Computed values

1. Y2PtAs2 in P63mc: r2SCAN stiffness matrix element C11 182 GPa, stiffness matrix element C12 104 GPa, stiffness matrix element C13 62.6 GPa, stiffness matrix element C33 119 GPa, stiffness matrix element C44 51.5 GPa
2. TlIrCl6 in C2: r2SCAN+rVV10 V/N 25.4 Å³ per atom